r²SCAN run on C₄NTi₅ (10-110) surface in R-3m, #166, outermost layer C4NTi5, subsurface C4NTi5 finished: γ_surf = 1.67 J/m2
r²SCAN run on CNb₂Se₂ (0001) surface in R-3m, #166 finished: γ_surf = 0.05 J/m2
r²SCAN run on Sr3GeO in P63/mmc, (11-21) surface finished: γ_surf = 0.69 J/m2
r2SCAN+SOC run on monoclinic hafnium oxide (100) surface in P2₁/c, #14, thickness t = 15.1 Å (remark: doubtful: it includes the strain energy of another functional's geometry) finished: γ_surf = 1.92 J/m2
r²SCAN run on AsO₅P (001) surface in P2₁2₁2₁, #19, outermost layer 2 O, subsurface As finished: γ_surf = 0.82 J/m2
r2SCAN+rVV10 run on In₃Te (10-11) surface in R-3m, #166 finished: γ_surf = 0.54 J/m2
r²SCAN run on H₅La₂ (110) surface in I4₁/amd, #141, thickness t = 7.8 Å (remark: doubtful: it includes the strain energy of another functional's geometry) finished: γ_surf = 0.88 J/m2
r²SCAN run on C₅Hf₄Nb (10-110) surface in R-3m, #166, outermost layer C5Hf4Nb, subsurface C5Hf4Nb finished: γ_surf = 1.74 J/m2
r²SCAN run on dihafnium nitride (01-13) surface in P-3m1, #164 finished: γ_surf = 2.38 J/m2
r²SCAN run on BiScRuO6 in P-31c, (0001) surface, ending in half a plane of Bi over 3 O finished: γ_surf = 0.51 J/m2
r²SCAN run on MgSn2O3 in Pnma, (001) surface finished: γ_surf = 0.45 J/m2
r²SCAN run on SnSe3 in P21/m, (100) surface, 16.8 Å film finished: γ_surf = 0.14 J/m2
r²SCAN run on Ge₄Lu₃Mn₄ (121) surface in Immm, #71 finished: γ_surf = 1.24 J/m2
r2SCAN+U+rVV10 run on LaVO3 in Pnma, (11-3) surface finished: γ_surf = 1.52 J/m2
r²SCAN run on Cl₂CsGaS (010) surface in Pnma, #62 finished: γ_surf = 0.21 J/m2
r²SCAN run on CSY₂ (10-11) surface in R-3m, #166, outermost layer a half layer of S, subsurface Y finished: γ_surf = 1.44 J/m2